r2SCAN gives SSiSr3 [P3m1] a cell volume (5 atoms) of 175.3 Å³.
r2SCAN predicts that Be4N4Ta [P63/mmc] has a cell volume (18 atoms) of 142.7 Å³ and a volume per atom of 7.930 Å³.
r²SCAN+D3(BJ)-ATM gives ordered Ba0.5Sr0.5Ge [Pmc21] a cell volume (8 atoms) of 242.4 Å³.
RPBE gives Nb4O15Sr5 [P-3c1] a cell volume of 675.8 Å³ and a number of atoms in the cell of 48.
r2SCAN predicts that TaNiP [P21/m] has a cell volume (Z = 6) of 230.4 Å³.
N12 gives Cs3I5In2 [C2/m] a cell volume of 1036 Å³ and a number of atoms in the cell of 20.
optB88-vdW gives selenious anhydride [Fm-3m] a cell volume of 139.6 Å³ and a number of formula units Z of 4.
PET-OMAD-S+D3(BJ) (machine-learned potential) gives InAlO3 [R3c] a cell volume (hexagonal axes) of 300.5 Å³ and a number of atoms in the cell of 30.